Within r2SCAN + spin-orbit coupling, valence-band holes in BiLa3O7 (space group Cmcm, no. 63) is found to have a maximum power factor per unit relaxation time (PF/τ) at 300 K of 7.9 ×10¹⁰ W/(m K² s), a maximum power factor per unit relaxation time (PF/τ) at 600 K of 17 ×10¹⁰ W/(m K² s) and a maximum power factor per unit relaxation time (PF/τ) at 900 K of 21 ×10¹⁰ W/(m K² s).
EuP2Zn2 (space group P-3m1, no. 164) was studied in r2SCAN meta-GGA, where its per-atom electron population of the occupied Eu(5d) states equals 1.7, its per-atom electron population of the occupied Eu(4f) states equals 6.9, its centroid of the occupied Eu 4f PDOS (EF = 0) equals -0.37 eV, its per-atom electron population of the occupied Zn(3d) states equals 10, its centroid of the occupied Zn 3d PDOS (EF = 0) equals -8.15 eV and its per-atom electron population of the occupied P(3p) states equals 4.4.
Interstitial O in Ba3Al(BO3)3 (space group R-3) (in the growth that favours it most) was studied in r2SCAN with HSE06 band edges, where its formation energy ΔEf with the Fermi level at the center of the bandgap equals 1.29 eV.
the BaNi2O8P2 (01-12) surface (space group R-3, no. 148) (outermost layer O, subsurface Ni) was studied in r2SCAN+U, where its surface energy σ equals 0.78 J m-2.